Computed values

At the r²SCAN, for the best-conducting or the mean polarisation level, Nb1 Sb1 Zr1 (space group Pnma) (remark: above a zero of ε1 at 1.28 eV that is too damped to count) shows a lowest plasmon excitation energy (polarization-averaged or polarized along the best-conducting direction) of 18.26 eV.
At the r²SCAN, for the best-conducting or the mean polarisation level, Mg2 Pd1 (space group P6₂22) shows a lowest plasmon excitation energy (polarization-averaged or polarized along the best-conducting direction) of 10.02 eV.
At the r²SCAN, for the best-conducting or the mean polarisation level, Al2 Au1 Sc1 (space group Cmcm) (remark: above a zero of ε1 at 0.68 eV that is too damped to count) shows a lowest plasmon excitation energy (polarization-averaged or polarized along the best-conducting direction) of 14.43 eV.
At the r²SCAN+rVV10, for the best-conducting or the mean polarisation level, In3 Te1 (space group R3̄m) shows a lowest plasmon excitation energy (polarization-averaged or polarized along the best-conducting direction) of 12.45 eV.
At the r²SCAN, for the best-conducting or the mean polarisation level, Fe1 Ge1 Mn4 (space group Cmmm) (remark: above a zero of ε1 at 0.51 eV that is too damped to count) shows a lowest plasmon excitation energy (polarization-averaged or polarized along the best-conducting direction) of 15.67 eV.